a learned potential, harmonic, on a structure that the potential relaxed and DFT didn't gives Al1 O4 V1 [P3₁21] (element: V) a ratio of the lowest phonon gap's upper edge to its lower (1 if there is no gap) by a learned potential of 1.05, a zero-point energy by a learned potential of 84.7 meV per atom, a vibrational entropy at 298 K by a learned potential of 110.4 J/(mol K) and a mean frequency of V's vibrations by a learned potential of 428 cm⁻¹.
a learned potential, harmonic, on a structure that the potential relaxed and DFT didn't gives La3 Lu5 Pd4 [P4/mmm] (element: La, at: X) a ratio of the lowest phonon gap's upper edge to its lower (1 if there is no gap) by a learned potential of 1, a zero-point energy by a learned potential of 15.2 meV per atom, a vibrational entropy at 298 K by a learned potential of 598 J/(mol K), a lowest phonon at X (negative if imaginary) by a learned potential of 31 cm⁻¹ and a mean frequency of La's vibrations by a learned potential of 63 cm⁻¹.
a learned potential, harmonic, on a structure that the potential relaxed and DFT didn't predicts that Nd1 Ni1 Pt2 Si1 [P4mm] has a ratio of the lowest phonon gap's upper edge to its lower (1 if there is no gap) by a learned potential of 1.14, a zero-point energy by a learned potential of 33.1 meV per atom and a vibrational entropy at 298 K by a learned potential of 170.0 J/(mol K).
a learned potential, harmonic, on a structure that the potential relaxed and DFT didn't gives B1 Pt4 Rh4 Si3 [P-43m] (element: B) a ratio of the lowest phonon gap's upper edge to its lower (1 if there is no gap) by a learned potential of 1.2, a zero-point energy by a learned potential of 41.0 meV per atom, a vibrational entropy at 298 K by a learned potential of 342 J/(mol K), a mean frequency of B's vibrations by a learned potential of 307 cm⁻¹ and a root-mean-square displacement of B along one axis at 298 K by a learned potential of 0.100 Å.
a learned potential, harmonic, on a structure that the potential relaxed and DFT didn't predicts that Ba2 Nb2 O7 [Ima2] has a ratio of the lowest phonon gap's upper edge to its lower (1 if there is no gap) by a learned potential of 1.06, a zero-point energy by a learned potential of 60.9 meV per atom and a vibrational entropy at 298 K by a learned potential of 249 J/(mol K).
PET-MAD, harmonic, on a structure that the potential relaxed and DFT didn't gives HfAgSn2 [P4/nmm] a ratio of the lowest phonon gap's upper edge to its lower (1 if there is no gap) by a learned potential of 1, a zero-point energy by a learned potential of 21.3 meV per atom and a vibrational entropy at 298 K by a learned potential of 166.8 J/(mol K).
PET-OMat, harmonic, on a structure that the potential relaxed and DFT didn't gives Nb3SbS6 [R3m] a ratio of the lowest phonon gap's upper edge to its lower (1 if there is no gap) by a learned potential of 1.31, a zero-point energy by a learned potential of 44.6 meV per atom and a vibrational entropy at 298 K by a learned potential of 260 J/(mol K).
PET-MAD, harmonic, on a structure that the potential relaxed and DFT didn't gives ZrAu2AsP [Pmmn] a ratio of the lowest phonon gap's upper edge to its lower (1 if there is no gap) by a learned potential of 1.04, a zero-point energy by a learned potential of 27.6 meV per atom and a vibrational entropy at 298 K by a learned potential of 191.5 J/(mol K).
a learned potential, harmonic, on a structure that the potential relaxed and DFT didn't gives B4 Ta1 W2 [Immm] a ratio of the lowest phonon gap's upper edge to its lower (1 if there is no gap) by a learned potential of 2.23, a zero-point energy by a learned potential of 75.1 meV per atom and a vibrational entropy at 298 K by a learned potential of 129.5 J/(mol K).
In the lab, F2 Ni1 (P42/mnm) shows a standard entropy of 73.6 J/(mol K) (298 K). a learned potential, harmonic, on a structure that the potential relaxed and DFT didn't gives F2 Ni1 [Pa-3] a ratio of the lowest phonon gap's upper edge to its lower (1 if there is no gap) by a learned potential of 1, a zero-point energy by a learned potential of 56.5 meV per atom and a vibrational entropy at 298 K by a learned potential of 60.0 J/(mol K).
PET-OMat, harmonic, on a structure that the potential relaxed and DFT didn't gives O6 Ru1 Y2 [C2/c] a ratio of the lowest phonon gap's upper edge to its lower (1 if there is no gap) by a learned potential of 1.05, a zero-point energy by a learned potential of 61.6 meV per atom and a vibrational entropy at 298 K by a learned potential of 191.7 J/(mol K).
PET-OMat, harmonic, on a structure that the potential relaxed and DFT didn't gives Ca1 Ge1 Mn2 N4 [I-42m] a ratio of the lowest phonon gap's upper edge to its lower (1 if there is no gap) by a learned potential of 1.13, a zero-point energy by a learned potential of 65.6 meV per atom and a vibrational entropy at 298 K by a learned potential of 148.8 J/(mol K).
PET-OMat, harmonic, on a structure that the potential relaxed and DFT didn't gives Ir1 O5 Y2 [C2/m] a ratio of the lowest phonon gap's upper edge to its lower (1 if there is no gap) by a learned potential of 1, a zero-point energy by a learned potential of 61.6 meV per atom and a vibrational entropy at 298 K by a learned potential of 160.0 J/(mol K).
a learned potential, harmonic, on a structure that the potential relaxed and DFT didn't gives La7 Rh5 [C2/m] a ratio of the lowest phonon gap's upper edge to its lower (1 if there is no gap) by a learned potential of 1, a zero-point energy by a learned potential of 16.8 meV per atom and a vibrational entropy at 298 K by a learned potential of 574 J/(mol K).
a learned potential, harmonic, on a structure that the potential relaxed and DFT didn't predicts that Fe1 O4 Ta1 [Cmmm] has a ratio of the lowest phonon gap's upper edge to its lower (1 if there is no gap) by a learned potential of 1, a zero-point energy by a learned potential of 69.0 meV per atom and a vibrational entropy at 298 K by a learned potential of 111.6 J/(mol K).
PET-MAD, harmonic, on a structure that the potential relaxed and DFT didn't gives Al1 Hf3 N5 [C2/m] a ratio of the lowest phonon gap's upper edge to its lower (1 if there is no gap) by a learned potential of 1, a zero-point energy by a learned potential of 73.4 meV per atom and a vibrational entropy at 298 K by a learned potential of 163.8 J/(mol K).
a learned potential, harmonic, on a structure that the potential relaxed and DFT didn't predicts that Ca12 F20 Se3 [C2] has a ratio of the lowest phonon gap's upper edge to its lower (1 if there is no gap) by a learned potential of 1, a zero-point energy by a learned potential of 45.1 meV per atom and a vibrational entropy at 298 K by a learned potential of 864 J/(mol K).
PET-OMat, harmonic, on a structure that the potential relaxed and DFT didn't predicts that Si2 Y5 [C2/m] has a ratio of the lowest phonon gap's upper edge to its lower (1 if there is no gap) by a learned potential of 1.18, a zero-point energy by a learned potential of 26.6 meV per atom and a vibrational entropy at 298 K by a learned potential of 265.3 J/(mol K).
a learned potential, harmonic, on a structure that the potential relaxed and DFT didn't predicts that Ge1 La1 O6 Ta1 [P312] has a ratio of the lowest phonon gap's upper edge to its lower (1 if there is no gap) by a learned potential of 1.09, a zero-point energy by a learned potential of 69.2 meV per atom and a vibrational entropy at 298 K by a learned potential of 177.3 J/(mol K).
a learned potential, harmonic, on a structure that the potential relaxed and DFT didn't gives Nb1 O4 Sb1 [Cc] a ratio of the lowest phonon gap's upper edge to its lower (1 if there is no gap) by a learned potential of 1.02, a zero-point energy by a learned potential of 67.5 meV per atom and a vibrational entropy at 298 K by a learned potential of 124.2 J/(mol K).
a learned potential, harmonic, on a structure that the potential relaxed and DFT didn't predicts that B6 Co20 Cr1 Ta2 [Fm-3m] has a ratio of the lowest phonon gap's upper edge to its lower (1 if there is no gap) by a learned potential of 1.02, a zero-point energy by a learned potential of 53.2 meV per atom and a vibrational entropy at 298 K by a learned potential of 644 J/(mol K).
PET-OMat, harmonic, on a structure that the potential relaxed and DFT didn't gives U3N5 [P-1] a ratio of the lowest phonon gap's upper edge to its lower (1 if there is no gap) by a learned potential of 1.27, a zero-point energy by a learned potential of 53.9 meV per atom and a vibrational entropy at 298 K by a learned potential of 185.6 J/(mol K).
a learned potential, harmonic, on a structure that the potential relaxed and DFT didn't gives K2 Na1 O5 Ru1 [P3₁] a ratio of the lowest phonon gap's upper edge to its lower (1 if there is no gap) by a learned potential of 1.1, a zero-point energy by a learned potential of 55.9 meV per atom and a vibrational entropy at 298 K by a learned potential of 233.1 J/(mol K).
a learned potential, harmonic, on a structure that the potential relaxed and DFT didn't predicts that Cd16 Mg8 Mn1 Se32 Zn7 [I-4] (element: Mn) has a ratio of the lowest phonon gap's upper edge to its lower (1 if there is no gap) by a learned potential of 1.22, a zero-point energy by a learned potential of 28.4 meV per atom, a vibrational entropy at 298 K by a learned potential of 2426 J/(mol K), a mean frequency of Mn's vibrations by a learned potential of 168 cm⁻¹ and a root-mean-square displacement of Mn along one axis at 298 K by a learned potential of 0.127 Å.